AMSET without the carriers' screening of phonons (r2SCAN's bands fitted to HSE06's, with spin-orbit coupling) gives Pt$_{3}$SeS$_{2}$ (P4$_{2}$/mmc, No. 131) (temperature: 900, bands: hse06, carriers: holes, doping: 19) a thermoelectric power from AMSET for 10¹⁹ holes/cm³ at 900 K of 539 μV K⁻¹.